Formula, Space group, Functional, Remark, Result
monoclinic Cu₂Ga₂STe₃, Cm, r2SCAN+rVV10, -, volume of the unit cell (16 atoms) 395.2 Å³; volume per atom 24.70 Å³
tetragonal AlPt₂SbTi₂, I-42d, DFT (r2SCAN), -, unit cell volume 451.9 Å³; number of formula units Z 4
orthorhombic HfCl₂ (hafnium dichloride), Fmm2, optB88-vdW, -, unit cell volume 252.3 Å³; number of formula units Z 4
tetragonal AgBr₄Fe, P-42c, r2SCAN+U+rVV10, -, unit-cell volume 375.8 Å³; number of atoms in the cell 12; volume per atom 31.32 Å³
NbCoCu, Imma, DFT (r2SCAN), -, volume of the unit cell 160.0 Å³; number of formula units Z 4
AuI, P42/ncm, r2SCAN0, -, conventional cell volume (Z = 4) 288.1 Å³
rhombohedral B₂In₃NP₄, R3m, DFT (r2SCAN), -, cell volume (hexagonal axes) 531.9 Å³; number of formula units Z 3; volume per atom 17.73 Å³
SbTe3, R-3m, r2SCAN+rVV10, -, conventional cell volume (hexagonal axes) 792.2 Å³; number of atoms in the cell 24
orthorhombic AuCsS, Cmcm, DFT (PBEsol), -, unit cell volume 390.6 Å³; number of formula units Z 4; volume per atom 32.55 Å³
trigonal OY₂, P-3m1, SevenNet-l3i5 (machine-learned potential), -, cell volume V 61.35 Å³; number of atoms in the cell 3; volume per atom 20.45 Å³
tetragonal Ge₃SiTe₄Ti₄, I-42m, MACE-MPA-0 (machine-learned potential), -, volume of the unit cell 460.3 Å³; number of formula units Z 2; volume per atom 19.18 Å³
FeCoNi3, Cmcm, DFT (PBEsol), -, cell volume (Z = 4) 211.0 Å³
tetragonal InMg₃N₃, P4/mmm, DFT (PBEsol), -, unit cell volume 87.17 Å³; number of formula units Z 1
monoclinic AgAu₄Ba₂MgZn₄, C2/m, HISS, -, volume of the conventional unit cell (Z = 2) 546.1 Å³
tetragonal AsGaMo, I4mm, DFT (PBEsol), -, unit cell volume 89.80 Å³; number of atoms in the cell 6
orthorhombic BaCaMo₄O₈, Amm2, hybrid DFT (HSE06), -, unit cell volume (28 atoms) 327.4 Å³; volume per atom 11.69 Å³
monoclinic AgCl₄Cs, C2/c, rev-vdW-DF2, -, cell volume 718.6 Å³; number of atoms in the cell 24
hexagonal AsNa₃Sb₂Sr₃, P-62m, WC, -, cell volume (Z = 1) 267.6 Å³
triclinic BiCoO₆Y, P-1, r2SCAN+U+rVV10, -, conventional cell volume 944.6 Å³; number of atoms in the cell 72; volume per atom 13.12 Å³
MgSb4Se7, C2/m, r2SCAN+rVV10, -, cell volume V (Z = 2) 645.1 Å³; volume per atom 26.88 Å³
monoclinic Sb₂SeY₃, C2/m, DFT (PBEsol), -, cell volume V (12 atoms) 321.7 Å³
tetragonal C₂GeMn₆Sn, P4/mmm, DFT (PBE), -, volume of the conventional unit cell (10 atoms) 113.9 Å³; volume per atom 11.39 Å³
monoclinic CsGa₃S₅, P2₁/c, r2SCAN+rVV10, -, unit cell volume (36 atoms) 935.3 Å³
cubic GaMnNbRu, F-43m, r2SCAN+rVV10, doubtful, unit cell volume (Z = 4) 236.5 Å³; volume per atom 14.78 Å³